We ran r2SCAN meta-GGA on AgAu3ZnGa in P21/m, No. 11 and found that its real part of the dielectric function at 633 nm is -20 and its imaginary part of the dielectric constant at a wavelength of 633 nm is 17.
When Sr2Ag3Sn4Ge in P-4m2, No. 115 is calculated with r2SCAN meta-GGA, the average volume per atom is 25.8 A^3/atom.
When an YSb/Ge(110) stack is calculated with r2SCAN meta-GGA, the interfacial energy per unit area (γ_int) is 0.73 J/m^2.
When Hg2CdO2(SeO4) in P-1, No. 2 is calculated with r2SCAN meta-GGA, the elastic stiffness constant C45 is 1.6 GPa, the elastic stiffness constant C46 is -3.4 GPa and the elastic stiffness constant C56 is -1.6 GPa.
When ScGaAl2N4 in Cmmm, No. 65 is calculated with PET-OMAD-S (machine-learned potential), the frequency of the lowest Γ-point optical mode (negative values denote imaginary frequencies) is 189.3 cm-1.
We ran r²SCAN+rVV10 on Na(110) [Im-3m]/CuAlO2(01-12) [R-3m] (remark: this method failed a lab check: work of separation) and found that its work of separation W_sep is 0.584 J/m^2.
We ran BEEF-vdW on ScCo3B in Pm-3m and found that its compression modulus is 180 GPa.
We ran r²SCAN + SOC on AgTeSe3 in C2/m, No. 12 (remark: The undoped crystal's own electrons and holes change the coefficient by 10 μV/K or more up to 10²⁰ per cm³ at 300 K, up to 10²⁰ at 600 K and up to 10²¹ at 900 K, and the second set's often at heavier doping and lower temperature too. Those values, of which some even have their sign reversed, hang on the overlap, and on giving electrons and holes the same relaxation time. r2SCAN can close a real gap. HSE06 gives these bands a gap of 0.16 eV) and found that its S_undoped(300 K) with DOS scattering is -75 μV/K, its S_undoped(600 K) with DOS scattering is -61 μV/K and its S_undoped(900 K) with DOS scattering is -40 μV/K.
When Cs2WOCl5 in I4mm, No. 107 is calculated with r²SCAN+U+rVV10, the magnitude of ms(W) with SOC is 0.32 Bohr magnetons.
We ran MACE-MPA-0 (machine-learned potential) on CaSn2Se3 in P-3m1 and found that its C44 is 33.64 GPa, its Voigt-Reuss-Hill Poisson ratio ν_VRH is 0.293, its longitudinal sound speed in the polycrystalline material is 3.901 km s⁻¹, its polycrystalline shear wave velocity is 2.111 km s⁻¹ and its Debye temperature from elastic constants is 231.4 K.
When Sc2GeTe4 in C2/m, No. 12 is calculated with HSEsol, the ΔHf is -1.02 eV/atom.
When Mg6Zn5In in P2/m, No. 10 is calculated with r2SCAN meta-GGA, the unscreened Drude ħω_p is 8.39 eV, the smallest principal Drude plasma energy ħω_p is 8.19 eV, the lowest-energy plasmon is 11.74 eV, the quasi-static Q_LSPR (−ε1/ε2) at 633 nm is 2.1, the solar-weighted absorptance of an optically thick sample is 14 % and the VLT (10 nm film) is 21 %.
We ran r²SCAN+rVV10 on I4/mcm Mo5Ge3(110) on Pnma Sn2S3(001) (remark: this method failed a lab check: work of separation) and found that its work of separation W_sep is 2.15 J/m^2.
We ran r2SCAN meta-GGA on W3Fe3N in Fd-3m, No. 227 and found that its D(EF) is 0.75 per eV per atom.
When PbZnTe2 in R3m, No. 160 (temperature: 300) is calculated with r²SCAN+rVV10, the highest principal lattice thermal conductivity (LTC) at room temperature from an r2SCAN phonon BTE calculation is 2.07 W/m-K, the isotropic average of the lattice thermal conductivity tensor at room temperature without isotopic disorder (phonon Boltzmann equation, r2SCAN meta-GGA) is 1.79 W/m-K, the four-phonon contribution to the total scattering rate of heat-carrying phonons at room temperature (BTE, r2SCAN) is 14.2 %, the κ-weighted median phonon MFP (r2SCAN, BTE, 300 K) is 20.1 nm, the phononic thermal conductivity κph parallel to the crystallographic a axis at room temperature from the BTE at the r2SCAN level is 2.07 W/m-K and the phonon thermal conductivity along b at room temperature from r²SCAN Boltzmann transport calculations is 2.07 W/m-K.
When Ag2ZrTe3 in C2/m is calculated with r²SCAN + SOC (remark: The undoped crystal's own electrons and holes change the coefficient by 10 μV/K or more up to 10¹⁹ per cm³ at 600 K and up to 10²⁰ at 900 K, and the second set's often at heavier doping and lower temperature too. Those values hang on the gap, and on giving electrons and holes the same relaxation time. r2SCAN usually makes a gap too narrow), the S_undoped(300 K) with DOS scattering is 620 μV/K, the S_undoped(600 K) with DOS scattering is 208 μV/K and the S_undoped(900 K) with DOS scattering is 84 μV/K.
When ScSiTe3 in P21/m, No. 11 is calculated with r²SCAN+rVV10, the exfoliation energy (E_exf) is 19.7 meV/Å^2 and the exfoliation energy E_exf (dispersion term omitted) is 4.31 meV/Å^2.
We ran r²SCAN+U on KVP4O12 in C2/m, No. 12 and found that its convex hull distance ΔE_hull is 0.0 meV per atom and its mass density is 2.53 g/cm³.
When CrB-type YGe (biaxially strained by +0.8% in the (001) plane) is calculated with WC, the D(E) averaged from about 0.2 eV below to about 0.2 eV above EF is 0.506 states/eV per atom and the average electron speed at the Fermi level is 4.533 10⁵ m/s.
When MgCd2S2Se in Imm2, No. 44 is calculated with r2SCAN meta-GGA (remark: without LO-TO splitting), the highest phonon wavenumber at q = 0 (without LO–TO splitting) is 334 cm-1.
When KCd4Sb3 in R-3m, No. 166 is calculated with r²SCAN+rVV10, the shortest Cd–Sb bond length is 2.81 angstrom and the shortest K–Sb bond length is 3.54 angstrom.
We ran r2SCAN meta-GGA on Ga2AlBSb4 in P3m1, No. 156 (biaxially strained by -2% in the (0001) plane) and found that its frequency of the lowest Γ-point optical mode (negative values denote imaginary frequencies) is 39.12 cm-1.
When Ca2Hg6S5Se3 in P3m1, No. 156 is calculated with PET-OMat-S+D3(BJ) (machine-learned potential) (remark: without LO-TO splitting), the highest phonon wavenumber at q = 0 (without LO–TO splitting) is 309 cm-1.
When MgZn2Be3Te6 in C2, No. 5 is calculated with r²SCAN+rVV10, the average volume per atom is 25.9 A^3/atom.